{"formula": "IrPd3Ge2", "sg": "Ibam", "xc": "DFT-r2SCAN", "450 nm reflectance [%]": 50, "550 nm reflectance [%]": 52, "633 nm reflectance [%]": 55, "650 nm reflectance [%]": 55}
{"formula": "Nb8Ni2PdSb4", "sg": "I-42m", "xc": "DFT-r2SCAN", "450 nm reflectance [%]": 53, "550 nm reflectance [%]": 54, "633 nm reflectance [%]": 54, "650 nm reflectance [%]": 54}
{"formula": "HoAl3", "sg": "Pm-3m", "xc": "DFT-r2SCAN", "450 nm reflectance [%]": 64, "550 nm reflectance [%]": 61, "633 nm reflectance [%]": 60, "650 nm reflectance [%]": 60}
{"formula": "ScAlSi", "sg": "Cmcm", "xc": "DFT-r2SCAN", "450 nm reflectance [%]": 51, "550 nm reflectance [%]": 56, "633 nm reflectance [%]": 56, "650 nm reflectance [%]": 56}
{"formula": "Ag5InGa2", "sg": "Immm", "xc": "DFT-r2SCAN", "450 nm reflectance [%]": 77, "550 nm reflectance [%]": 78, "633 nm reflectance [%]": 80, "650 nm reflectance [%]": 80}
{"formula": "Sr2Sc2Bi2P", "sg": "I4/mmm", "xc": "r2SCAN+rVV10", "450 nm reflectance [%]": 45, "550 nm reflectance [%]": 37, "633 nm reflectance [%]": 39, "650 nm reflectance [%]": 38}
{"formula": "ordered Ga0.6Al0.4", "sg": "P-1", "xc": "DFT-r2SCAN", "450 nm reflectance [%]": 93, "550 nm reflectance [%]": 93, "633 nm reflectance [%]": 92, "650 nm reflectance [%]": 92}
{"formula": "Ca2Pt5P2", "sg": "P4/mmm", "xc": "DFT-r2SCAN", "450 nm reflectance [%]": 52, "550 nm reflectance [%]": 65, "633 nm reflectance [%]": 65, "650 nm reflectance [%]": 65}
{"formula": "NiIr2Zn", "sg": "C2/m", "xc": "DFT-r2SCAN", "450 nm reflectance [%]": 59, "550 nm reflectance [%]": 63, "633 nm reflectance [%]": 67, "650 nm reflectance [%]": 68}
{"formula": "Rb2Hg2Bi", "sg": "Immm", "xc": "r2SCAN+rVV10", "450 nm reflectance [%]": 40, "550 nm reflectance [%]": 51, "633 nm reflectance [%]": 46, "650 nm reflectance [%]": 44}
{"formula": "Ca2PdH6", "sg": "I4/mmm", "xc": "DFT-r2SCAN", "450 nm reflectance [%]": 31, "550 nm reflectance [%]": 62, "633 nm reflectance [%]": 64, "650 nm reflectance [%]": 64}
{"formula": "CaIrIn6", "sg": "P4/mmm", "xc": "DFT-r2SCAN", "450 nm reflectance [%]": 62, "550 nm reflectance [%]": 59, "633 nm reflectance [%]": 55, "650 nm reflectance [%]": 54}
{"formula": "TlAuSe", "sg": "Imma", "xc": "r2SCAN+rVV10", "450 nm reflectance [%]": 44, "550 nm reflectance [%]": 43, "633 nm reflectance [%]": 40, "650 nm reflectance [%]": 40}
{"formula": "Ta2ZnGa2Al3", "sg": "P-4m2", "xc": "DFT-r2SCAN", "450 nm reflectance [%]": 51, "550 nm reflectance [%]": 47, "633 nm reflectance [%]": 47, "650 nm reflectance [%]": 47}
{"formula": "Zn4Ga2Al", "sg": "R-3m", "xc": "DFT-r2SCAN", "450 nm reflectance [%]": 89, "550 nm reflectance [%]": 88, "633 nm reflectance [%]": 88, "650 nm reflectance [%]": 88}
{"formula": "ordered Zn2Ga0.5Al0.5", "sg": "F-43m", "xc": "DFT-r2SCAN", "450 nm reflectance [%]": 91, "550 nm reflectance [%]": 93, "633 nm reflectance [%]": 93, "650 nm reflectance [%]": 92}